Calculated properties

With r2SCAN meta-GGA, we obtain for V₂Cr₃Si in Cmmm a largest local moment of 2.10 Bohr magnetons, a magnetic polarization J of 0.56 T and a magnitude of the spin polarization at the Fermi level of 61 %. With r2SCAN meta-GGA, we obtain for Re substituting for Fe in rhombohedral BiFeO3 in R3c (1 in 8) (remark: doubtful: the moment doesn't fit the electron count, so bands are partly filled on this k-mesh) a total spin moment ms of the cell of 2.381 Bohr magnetons and a max. atomic spin moment ms of 3.865 Bohr magnetons. With r2SCAN meta-GGA, we obtain for Ni₂RhZnC in P4/mmm a ΔEf of -0.07 eV atom⁻¹. With DFT-LDA, we obtain for CdBiS2I in C2/m a me* of 0.26 mₑ. With HSE06 hybrid DFT, we obtain for F at the S position (F_{S}) in Sc₃InS₆ in R3 (site 9b at 0.0 0.69 0.6) a (+1/0) level relative to the valence band maximum of 2.38 eV and a (+1/0) level's depth below the conduction band minimum of 0.03 eV. With HSE06 hybrid DFT, we obtain for tetragonal AlGaAs₂ (001) [zincblende (100)]/cubic ZnSe (100), lattice match 2 (remark: not checked against measurements) a valence band step from ZnSe to AlGaAs₂ of 0.44 eV and a conduction band step from ZnSe to AlGaAs₂ of -0.14 eV. Calculations on Hf₂Zr₂C₃ in C2/m with r2SCAN meta-GGA (remark: metallic, and in good metals electrons carry most of the heat) yield an electronic thermal conductivity from the Wiedemann–Franz law at 300 K of 31 W/mK, a K/G of 1.37, a longitudinal sound velocity of 6.24 km/s, a shear wave velocity of 3.80 km/s, a mean sound velocity vm of 4.19 km/s, a T_Debye of 511 K and a minimum lattice thermal conductivity κ_min of 1.3 W/mK. With r2SCAN+U, we obtain for calcite-type VBO₃ a percent change in lattice parameter a per 1% change in volume of 0.23 and a linear strain along c (%) per 1% increase in volume of 0.54.